Y3Ni2Ga7 in Cmmm, orthorhombic was studied in r²SCAN, where its λe-ph equals 0.49, its proportion of the total e-ph coupling strength λ carried by the three lowest-lying branches equals 23 %, its superconducting transition temperature equals 0.91 K, its superconducting Tc from anisotropic theory equals 1.1 K, its superconducting transition temperature from the McMillan formula equals 1.0 K and its Allen-Dynes superconducting critical temperature equals 1.0 K.

α-Th was studied in r²SCAN, where its λe-ph equals 0.62, its superconducting transition temperature equals 1.6 K, its superconducting Tc from anisotropic theory equals 1.7 K, its superconducting transition temperature from the McMillan formula equals 1.8 K, its Allen-Dynes superconducting critical temperature equals 1.8 K and its ΔSC equals 0.25 meV. In experiments on it, the superconducting temperature is 1.38 K (α, A1).